compound; space group; method; result
Pd₈InAl₂; C2/m; r2SCAN; "conventional cell volume (22 atoms) 332.0 Å³; volume per atom 15.09 Å³"
B1 lanthanum monosulfide; -; PET-OMAD-S (machine-learned potential); "conventional cell volume 197.6 Å³; number of formula units Z 4"